Ba2Hg [No. 139] was studied in r2SCAN+rVV10, where its interband ε2 at 3 eV equals 4.0 and its interband ε2 at 5 eV equals 2.8.
Within r2SCAN+rVV10 shifted to the HSE06 gap, Cl6Fr2S [No. 225] is found to have a threshold energy for direct absorption of 10 per micrometer of 3.26 eV, a direct optical absorption coefficient α at λ = 589 nm of 0.00 per μm and a photovoltaic efficiency limit of a 0.5 μm film from direct optical transitions of 2.6 %.
Within MACE-MPA-0 (machine-learned potential), Hf3O12SnZn4 [No. 2] is found to have a volume of 11.5 Å³/atom.
H6K2O6Pt [No. 147] was studied in r2SCAN+rVV10, where its hole effective mass in the ab plane equals 13 m0 and its c-axis hole effective mass equals 2.0 m0.
ordered Cs0.5K1.5Se [No. 115] was studied in TASK, where its hole conductivity effective mass (directional harmonic mean) equals 2.632 m0.
In2P4SnZn [No. 121] was studied in r2SCAN, where its max. EO coefficient rij equals 2.86 pm/V, its maximum n³r equals 92.2 pm/V and its max. EO figure of merit n³r/εr (εr parallel to the field) equals 7.19 pm/V.
Within HSE06, Sb substituting for Si at the MoSi2(110)/Si(001) interface (1.12×10¹⁴ per cm²) (remark: an idealized interface; the same calculation in r2SCAN failed its lab check) is found to have an electron barrier change due to interface doping, ΦBn(doped) − ΦBn(clean) of -0.10 eV.
Within r2SCAN+rVV10 shifted to the HSE06 gap, CaSc2Te4 [No. 10] is found to have a calculated absorption edge offset above Eg of 0.93 eV, a threshold energy for direct absorption of 10 per micrometer of 2.09 eV, a direct optical absorption coefficient α at λ = 589 nm of 11 per μm and a photovoltaic efficiency limit of a 0.5 μm film from direct optical transitions of 12.4 %.
PbB2SeS3 [C2] was studied in LDA, where its volume equals 18.8 Å³/atom.
Electrons in HfS2 [P21/m] was studied in r2SCAN with spin–orbit coupling, where its highest power factor normalised by the relaxation time at 300 K with a Seebeck coefficient of magnitude no less than 100 microvolts per K equals 4.6 ×10¹⁰ W/(m K² s) and its highest power factor normalised by the relaxation time at 600 K with a Seebeck coefficient of magnitude no less than 100 microvolts per K equals 26 ×10¹⁰ W/(m K² s).
Within r2SCAN, L12 Rh3Ta [No. 221] (-3.6% uniaxial strain along [110], other dimensions held) is found to have a calculated band gap of 0.00 eV.
InSnBr3 [R3c] was studied in r2SCAN+rVV10, where its shear modulus equals 3 GPa and its Young's modulus (Y) equals 9 GPa.
In3Al4As7 [Cm] was studied in r2SCAN, where its lattice parameter along the a axis equals 7.173 Å, its b lattice parameter equals 4.141 Å and its c-axis lattice parameter equals 23.84 Å.
Mo2Se2Te4W [No. 156] was studied in r2SCAN+rVV10, where its W 5d electron count per atom (filled states) equals 5.2, its normalized first moment of the occupied W 5d projected density of states about the VBM equals -2.43 eV, its Mo 4d electron count per atom (filled states) equals 5.3, its normalized first moment of the occupied Mo 4d projected density of states about the VBM equals -2.81 eV, its Te 5s electron count per atom (filled states) equals 1.8 and its normalized first moment of the occupied Te 5s projected density of states about the VBM equals -11.39 eV.
Within r2SCAN, Hg2InAlBr4 [Cm] is found to have an electron band mass of 0.55 m0.
LuP3YZr [No. 63] was studied in MS-B86bl (remark: doubtful: it includes the strain energy of another functional's geometry), where its ΔEf equals -1.55 eV per atom.
F8Hg2Na [No. 12] was studied in HSE06, where its calculated band gap equals 0.00 eV.
BiKO4Ti [No. 14] was studied in r2SCAN, where its E_hull equals 1 meV per atom, its cohesive energy Ec equals 5.08 eV per atom, its ρ_calc equals 5.89 g/cm^3 and its E_form (SOC) equals -2.277 eV per atom.
AgGa9Sc2 [No. 123] was studied in r2SCAN, where its average QTAIM charge of Sc equals 1.42 e, its average QTAIM charge of Ag equals -0.21 e and its average QTAIM charge of Ga equals -0.29 e.
Within r2SCAN+U+rVV10, Cl6KNiSc [No. 149] is found to have an electron band mass of 17.00 m0.
GeSn (6.25% Sn)/ZnSe, (110) orientation, at the in-plane lattice constant of GaAs was studied in HSE06 with spin–orbit coupling (remark: this method failed a lab check: barrier for electrons), where its conduction band discontinuity ΔEc (positive if higher in the second layer) equals 0.142 eV.
Within r2SCAN shifted to the HSE06 gap, double perovskite Ba2O6OsTb (remark: 4f levels left out) is found to have a static index of refraction (electronic only) of 2.21, an optical permittivity ε_opt of 4.91, a refractive index at 589 nm of 2.37, a threshold energy for direct absorption of 1 per micrometer of 2.79 eV, a calculated absorption edge offset above Eg of 0.91 eV and a threshold energy for direct absorption of 10 per micrometer of 2.88 eV.
BiInNa2 [No. 225] was studied in r2SCAN+rVV10, where its volume equals 26.9 Å³/atom.
Within r2SCAN, Aurivillius-phase lead bismuth niobate [No. 36] is found to have an energy spacing of the two uppermost valence bands of 0.00 eV.
TaNbVO6 [P-31c] was studied in r2SCAN+U, where its maximum sphere-projected spin moment equals 2.02 μB.
ZnTa2O6 [Imm2] was studied in r2SCAN, where its atomization energy per atom with SOC equals 6.47 eV per atom.
Fe2Hf3Mn7 [No. 166] was studied in r2SCAN, where its Hf 5d projected DOS at the Fermi level (states/eV per Hf atom) equals 0.71, its Mn 3d projected DOS at the Fermi level (states/eV per Mn atom) equals 0.55 and its Fe 3d projected DOS at the Fermi level (states/eV per Fe atom) equals 0.60.
Within r2SCAN with spin–orbit coupling, Bi3Na4Se8V [No. 166] is found to have an orbital magnetic moment of bismuth with spins along [0.50 1 0.17] of -0.003 μB, an orbital magnetic moment of vanadium with spins along [0.50 1 0.17] of -0.037 μB, an orbital magnetic moment of bismuth with spins along [0.50 1 −0.69] of -0.004 μB and an orbital magnetic moment of vanadium with spins along [0.50 1 −0.69] of -0.047 μB.
CdPbSe4Sn2 [No. 47] (+2.25% shear strain between [100] and [010]) was studied in N12, where its strain energy per atom equals 0.548 meV per atom and its shear stress τ equals 0.315 GPa.
Ga3Li3Pd2PtZr3 [No. 44] was studied in PET-OMat-S+D3(BJ) (machine-learned potential), where its incompressibility equals 130 GPa.
Within r2SCAN+rVV10 with HSE06 band edges, tetragonal Sr3SiO5(101)/cubic SrSe(100) is found to have a valence band discontinuity ΔEv (positive if higher in the film) of -1.26 eV and a conduction band discontinuity ΔEc (positive if higher in the film) of 1.42 eV.
Within r2SCAN, Sc8PTe3S3 [R-3m] is found to have a stiffness coefficient c11 of 138 GPa, a stiffness coefficient c12 of 40.6 GPa, a stiffness coefficient c13 of 47.7 GPa, a stiffness coefficient c33 of 129 GPa, a stiffness coefficient c44 of 54.7 GPa and a stiffness coefficient c14 of -15.6 GPa.